DFT results

| crystal | symmetry | theory | remark | result |
|---|---|---|---|---|
| Al1 N2 Ru1 Ti4 | P-6m2, hexagonal | r2SCAN+D3(BJ)-ATM | - | unit cell volume (8 atoms) 99.98 Å³ |
| Bi4 Ge1 Se8 Sn1 | Cm, monoclinic | r2SCAN+D3(BJ) | - | unit cell volume 784.9 Å³; number of formula units Z 2; volume per atom 28.03 Å³ |
| As1 Ga1 O4 | P21/c, monoclinic | PBEsol | - | unit cell volume 115.8 Å³; number of atoms in the cell 12 |
| ulexite (NaCaB5O6(OH)6·5H2O) | - | RPBE | - | cell volume 777.6 Å³; number of formula units Z 2 |
| Bi1 In4 Sb3 | P-43m, cubic | r2SCAN | - | volume of the conventional unit cell 288.5 Å³; number of atoms in the cell 8; volume per atom 36.06 Å³ |
| In2 N5 Sc2 Y1 | Imm2, orthorhombic | r2SCAN | - | unit cell volume (Z = 2) 252.0 Å³ |
| Au1 Cu1 K4 P2 | C2/m, monoclinic | r2SCAN | - | unit cell volume (16 atoms) 428.7 Å³; volume per atom 26.80 Å³ |
| KC6O3NH2Cl2 | P-1, triclinic | r2SCAN+rVV10 | - | volume of the unit cell 408.0 Å³; number of formula units Z 2 |
| Cs1 Ge1 H1 | P21/m, monoclinic | r2SCAN+rVV10 | - | unit cell volume (6 atoms) 162.7 Å³; volume per atom 27.11 Å³ |
| CuZn3InS5 | P1 | r2SCAN | - | volume of the unit cell 404.4 Å³; number of formula units Z 2 |
| ordered Mg0.2Cd0.4Hg0.4Te | Imm2, orthorhombic | PET-OMat-S (machine-learned potential) | - | unit-cell volume (20 atoms) 724.0 Å³ |
| Cu1 Ru1 Y2 | Fm-3m, cubic | r2SCAN | - | unit cell volume (16 atoms) 320.8 Å³ |
| H1 N2 Ti3 | P-3m1, trigonal | r2SCAN | - | unit cell volume 56.64 Å³; number of formula units Z 1 |
| Pd2 Sn2 Sr1 | P-1, triclinic | PBEsol | - | unit cell volume 116.5 Å³; number of atoms in the cell 5; volume per atom 23.30 Å³ |
| Cs3 K1 Rb2 Te6 | Imm2, orthorhombic | SevenNet-l3i5 (machine-learned potential) | doubtful: it relaxed to a cell whose proportions differ from the given one's by over 8% | unit cell volume (Z = 2) 1315 Å³ |
| Cr5Rh6Pt | Immm | r2SCAN | - | unit cell volume 329.0 Å³; number of formula units Z 2 |
| O6 Y3 Zr1 | R-3, rhombohedral | r2SCAN+rVV10 | - | unit cell volume (hexagonal axes) 863.4 Å³; number of formula units Z 6; volume per atom 14.39 Å³ |
| Rb3Tl4Cl8 | C2/m | r2SCAN+rVV10 | - | unit cell volume (30 atoms) 1056 Å³; volume per atom 35.21 Å³ |
| Ga4 S7 Sn1 | Pc, monoclinic | HSE06 | - | unit-cell volume 571.9 Å³; number of atoms in the cell 24; volume per atom 23.83 Å³ |
| As1 P1 Rh2 Zr2 | P-4m2, tetragonal | LDA | - | volume of the conventional unit cell 104.8 Å³; number of formula units Z 1 |
| NiGe3 | P-3m1 | r2SCAN | - | unit-cell volume 1454 Å³; number of formula units Z 20 |
| O4 Pb1 Zr1 | Cmmm, orthorhombic | SevenNet-l3i5 (machine-learned potential) | - | cell volume V (12 atoms) 167.7 Å³ |
| Al1 As1 Ga1 Sb1 | Cc, monoclinic | HSE06 | - | unit cell volume 414.0 Å³; number of formula units Z 4 |
| As1 Ca1 Ru1 | P-6m2, hexagonal | r2SCAN | - | conventional cell volume (Z = 1) 63.78 Å³ |
| Pb1 Te3 Tl4 | I4/mcm, tetragonal | r2SCANh | - | unit-cell volume 1068 Å³; number of atoms in the cell 32 |
| GeSb2Se6 | P1 | r2SCAN+rVV10 | - | unit-cell volume (9 atoms) 244.4 Å³ |
| ordered W0.875Mo0.125S2 | P-6m2, hexagonal | HSE06+D3 | - | unit cell volume (24 atoms) 401.8 Å³; volume per atom 16.74 Å³ |
| Bi1 Ir1 O4 | C2/c, monoclinic | r2SCAN | - | cell volume V (Z = 4) 295.7 Å³; volume per atom 12.32 Å³ |
| Ag2 Ba1 Zn2 | I4/mmm, tetragonal | r2SCAN+SOC | - | volume of the conventional unit cell (Z = 2) 231.2 Å³ |
| Ag1 Al1 Ta1 | I4mm, tetragonal | rev-vdW-DF2 | - | unit-cell volume 100.8 Å³; number of formula units Z 2 |
| Ga2 Ni2 Sr1 | I4/mmm, tetragonal | SevenNet-0 (machine-learned potential) | - | volume of the conventional unit cell (10 atoms) 188.2 Å³ |
| Ag3 Cu1 La4 | P4/mmm, tetragonal | PET-OMAD-S (machine-learned potential) | - | unit cell volume 205.1 Å³; number of atoms in the cell 8 |